Computed values

| Compound | Space group | Functional | Electron count per formula unit in the interstitial region |
|---|---|---|---|
| Al₂Pd₆Ba₃ | Im3̄m | r²SCAN | 0.10 |
| Sc₂Y₅La | Pbam | r²SCAN | 0.26 |
| Cu₃MgSc₄ | Pmmm | r²SCAN | 0.72 |
| In₂Y₅As | I4/mcm | r²SCAN | 0.25 |
| BiBa₄P | P4/mmm | r2SCAN+rVV10 | 0.11 |
| Zn₂Ni₆Ca₃ | Im3̄m | r²SCAN | 0.28 |
| In₂Ba₅Sb | I4/mcm | r²SCAN | 0.08 |
| MgSr₃Ba | C2/m | r²SCAN | 0.13 |
| LaYSc | P3m1 | r²SCAN | 0.07 |
| AlMg₂₂La₆ | Fm3̄m | r²SCAN | 1.01 |
| InY₆La | P4/mmm | r²SCAN | 0.26 |
| Rb10Au4S | R-3m | r²SCAN | 0.12 |
| Sn₂Sr₆N | Fm3̄m | r²SCAN | 0.46 |
| K₈Br₄Cl₃ | C2/m | r2SCAN+rVV10 | 0.52 |
| La₁₂GeSi₆ | Im3̄ | r²SCAN | 0.56 |
| Ga₇Sr₈ | P2₁3 | r²SCAN | 0.09 |
| Y₃La | R3̄m | r²SCAN | 0.06 |
| InIr₆La₁₂ | Im3̄ | r²SCAN | 0.66 |